Computed values

| crystal | symmetry | case | measured | method | remark | result |
|---|---|---|---|---|---|---|
| ScZrW4 | F-43m | - | - | r²SCAN | - | bulk modulus 207 GPa |
| C12H10Cl2ZnN2O4 | P-1 | +3% uniaxial strain along [100] | - | PET-MAD-S 1.6+D3(BJ) (machine-learned potential) | - | volume 10 Å³/atom |
| Sc2Fe3Ru | P63/mmc | Mössbauer hyperfine parameters of 99Ru | - | r²SCAN | - | isomer shift against Ru metal (Ru) 0.13 mm/s; quadrupole coupling (Ru) -0.45 mm/s; field gradient Vzz (Ru) -5.83 ×10²¹ V/m²; field gradient's asymmetry (Ru) 0.00 |
| TiPdNi4 | F-43m | uniaxial [001] strain of -2.4% | - | PBEsol | - | volume 12 Å³/atom |
| ordered Sr0.75Ca0.25Bi3 | Pm | - | - | r²SCAN+rVV10 | - | formation energy -0.5 eV/atom |
| CrCu4In | F-43m | - | - | GAM | - | volume 15 Å³/atom |
| CePdAsO | P4/nmm | - | - | HSE06 | - | theoretical band gap 0.0 eV |
| YAuZn | P-62m | - | - | r²SCAN | - | elastic constant (C11) 132 GPa; elastic constant (C12) 71.6 GPa; elastic constant (C13) 84.9 GPa; elastic constant (C33) 108 GPa; elastic constant (C44) 44.6 GPa |
| Be2PoTe | P-4m2 | temperature: 300 | - | Boltzmann equation in r²SCAN+rVV10 | - | mean lattice thermal conductivity in r2SCAN with dispersion forces at 300 K 45.6 W/(m K); lattice thermal conductivity in its worst direction at 300 K by the Boltzmann equation in r2SCAN 35.32 W/(m K); ratio of the best direction's lattice thermal conductivity to the worst's at 300 K by the Boltzmann equation in r2SCAN 1.44; mean width of the phonons, as a share of their frequency, at 300 K by the Boltzmann equation in r2SCAN 0.37 %; share of the lattice thermal conductivity that is tunnelling between modes at 300 K by the Boltzmann equation in r2SCAN 0.10 % |
| Tl2MnGeTe4 | I-42m | - | - | r²SCAN+rVV10 | - | Curie Weiss temperature -130 K |
| AuInSnSe3 | Cmcm | - | - | r²SCAN + spin-orbit coupling | The undoped crystal's own electrons and holes change the coefficient by 10 μV/K or more up to 10¹⁹ per cm³ at 600 K and up to 10¹⁹ at 900 K, and the second set's often at heavier doping and lower temperature too. Those values hang on the gap, and on giving electrons and holes the same relaxation time. r2SCAN usually makes a gap too narrow. HSE06 gives these bands a gap of 0.63 eV | undoped Seebeck coefficient (300 K) 33 μV/K; undoped Seebeck coefficient (600 K) -3 μV/K; undoped Seebeck coefficient (900 K) -4 μV/K |
| molybdic anhydride | Pnma | - | density = 4.692 g/cm³ (molybdite, orthorhombic, 294 K) | r²SCAN | - | density 4.33 g/cm³ |
| B7NP6 | I-4m2 | - | - | PBEsol | - | lowest optical phonon at the zone centre (negative if imaginary) 107.0 cm⁻¹ |
| Y4IrTe2S | P2/m | 193Ir Mössbauer spectrum | - | r²SCAN+rVV10 | - | isomer shift against Ir metal (Ir) 3.28 mm/s |
| Mg3Rh4Ga | R-3m | - | - | r²SCAN | - | mean Bader charge (Mg) 1.59 e; mean Bader charge (Rh) -1.31 e; mean Bader charge (Ga) 0.46 e |
| Cu2NiF6 | C2/m | - | - | r²SCAN+U | - | electron mass (along b) 2.2 m_e; electron mass (at 21° from [101]) 2.2 m_e; electron mass (at 10° from [10−1]) 19 m_e |
| Ba6Sc2Al4O15 | P2/c | H_i | - | r²SCAN with HSE06 band edges | further charges may be stable | transition level above valence band (+1/-1) 3.36 eV; transition level below conduction band (+1/-1) 2.01 eV |
| GaRhF6 | R-3 | electron carriers | - | r²SCAN + spin-orbit coupling | - | Seebeck coefficient at 900 K (doping 1e+18 per cm³) -834 μV/K; Seebeck coefficient at 900 K (doping 1e+19 per cm³) -635 μV/K; Seebeck coefficient at 900 K (doping 1e+20 per cm³) -437 μV/K; Seebeck coefficient at 900 K (doping 1e+21 per cm³) -240 μV/K |
| Rb3NdTm2Te6 | C2/m | - | - | r²SCAN+rVV10 | 4f levels left out | energy above hull 2 meV/atom; density 5.65 g/cm³ |
| SrAu2S2 | I41/amd | Au_i, at the allowed chemical potentials that minimize its formation energy | - | r²SCAN+rVV10 with HSE06 band edges | - | formation energy with Fermi level in mid gap 1.21 eV |
| La2ZnSnBi3 | P-4m2 | - | - | r²SCAN+rVV10 | - | formation energy -0.7 eV/atom |
| Ti3Ni3Rh | P63/m | - | - | r²SCAN | - | absorption of a small sphere in water (400 to 700 nm) 9.0 μm²/μm³; absorption of a small sphere in water (700 to 1350 nm) 3.5 μm²/μm³ |
| MgCr2ZrTe5 | Pmn21 | - | - | r²SCAN+rVV10 | the magnetic order is undecided | largest atomic moment 3.67 μB; magnetisation 0.36 T; size of the spin polarisation at Fermi level 46 %; lead of parallel spins over the best other order 0.0 meV per magnetic atom |
| C24H14N2O2Se2 | P21/c | - | - | rVV10 | without LO-TO splitting | highest zone-center phonon 3374 cm-1 |
| Cu4CrTe4 | I-42m | - | - | r²SCAN + spin-orbit coupling | - | magnetic anisotropy constant -0.72 MJ/m³; magnetic anisotropy energy -0.95 meV per magnetic atom; spin magnetisation 0.14 T |
| Ta2Fe3Ge | P63/mmc | - | - | r²SCAN | - | colour CIELAB (L*) 78; colour CIELAB (a*) 0.00; colour CIELAB (b*) 0.00; colour CIELAB (C*) 0.00 |
| NbO(110) with a Ti5Te4(100) overlayer | - | - | - | r²SCAN+rVV10 | - | work of separation 1.62 J/m²; shortest distance across 1.92 Å; contact potential 1.17 eV |
| Ca3SeS2 | Immm | - | - | r²SCAN | - | energy above hull 9 meV/atom; cohesive energy 4.85 eV/atom; density 3.02 g/cm³ |
| BaPtCuAl5 | Imm2 | - | - | r²SCAN | - | mean interband ε2 from 800 to 2500 nm 29 |
| CeNdS3 | Pnma | - | - | r²SCAN | - | electrons per atom (filled shells, Ce 5d) 1.7; electrons per atom (filled shells, Ce 4f) 1.2; band centre from the valence band top (filled shells, Ce 4f) -0.31 eV; electrons per atom (filled shells, Nd 5d) 1.8; electrons per atom (filled shells, S 3p) 4.7; band centre from the valence band top (filled shells, S 3p) -2.97 eV |
| SrLa2Hg3 | P4/mmm | shear strain of +1.5% between the [100] and [001] directions | - | PET-MAD-S 1.6 (machine-learned potential) | - | lowest optical phonon at the zone centre (negative if imaginary) 38.29 cm⁻¹ |
| MnP2O8 | C2/c | at 600 K | - | r²SCAN+U | - | frequency below which heat is carried (50%) 85 cm-1; frequency below which heat is carried (90%) 304 cm-1 |